SbRh3 in #221, +2.4% biaxial strain parallel to (001)
functional: hybrid DFT (HSE06)
lowest zone-center optical phonon frequency (negative if imaginary): 104.7 cm⁻¹

Ir2Ag5 in #12
functional: DFT (r2SCAN)
lowest zone-center optical phonon frequency (negative if imaginary): 70.73 cm⁻¹

Sc3Sb2 in #166
functional: DFT (PBEsol)
lowest zone-center optical phonon frequency (negative if imaginary): 50.76 cm⁻¹

WC-type zirconium monosulfide in #187, +1% biaxial strain parallel to (10-10)
functional: HISS
lowest zone-center optical phonon frequency (negative if imaginary): 316.9 cm⁻¹

In3P2As in #31
functional: PET-OMAD-S (machine-learned potential)
lowest zone-center optical phonon frequency (negative if imaginary): 43.24 cm⁻¹
average κ_L at 300 K: 22.19 W/m·K
mean κ_lat of the monoisotopic crystal at T = 300 K: 22.25 W/m·K

Ni5B2 in #65
functional: DFT (PBEsol)
lowest zone-center optical phonon frequency (negative if imaginary): 144.4 cm⁻¹

CaSn2 in #63
functional: hybrid DFT (HSE06)
lowest zone-center optical phonon frequency (negative if imaginary): 32.87 cm⁻¹

Mg2CdHg4Se7 in #160
functional: DFT (PBEsol)
lowest zone-center optical phonon frequency (negative if imaginary): 14.73 cm⁻¹

Li6YLuAs4 in #12, +1% biaxial strain parallel to (100)
functional: DFT (PBEsol)
lowest zone-center optical phonon frequency (negative if imaginary): 83.17 cm⁻¹

C6H9FO4 in #19, at 2 GPa
functional: r2SCAN+D3(BJ)
lowest zone-center optical phonon frequency (negative if imaginary): 51.91 cm⁻¹

zinc silicon nitride in #160
functional: PET-OMAD-S+D3(BJ) (machine-learned potential)
lowest zone-center optical phonon frequency (negative if imaginary): 174.0 cm⁻¹

RbMgSbCl6 in P312
functional: DFT (PBEsol)
lowest zone-center optical phonon frequency (negative if imaginary): 31.21 cm⁻¹
mean electronic dielectric constant ε_∞: 3.045
mean long-wavelength refractive index: 1.745
linear birefringence (e-ray index minus o-ray index): -0.168